Simulation summary

With DFT-r2SCAN, we obtain for GaN (space group P42/mnm) a lowest optical phonon frequency at Γ (imaginary shown as negative) of 81.41 cm^-1, a direction-averaged lattice contribution to the thermal conductivity at 300 K of 148.2 W/m·K, a phonon thermal conductivity κph in the plane normal to c at 300 K of 133.6 W/m·K, a phonon thermal conductivity along the c-axis at 300 K of 177.5 W/m·K and an isotropic average of the lattice thermal conductivity tensor at 300 K in the absence of isotopic disorder of 159.8 W/m·K. Experimentally, GaN (P63mc) has a thermal conductivity of 2 W/(cm K) (approximate), a thermal conductivity of 2 W/(cm K) (single crystal, 1e+18 carriers per cm³, in the basal plane, 298 K, n-type, laser flash) and a thermal conductivity of 2 W/(cm K) (single crystal, 1e+18 carriers per cm³, along c, 298 K, n-type, laser flash).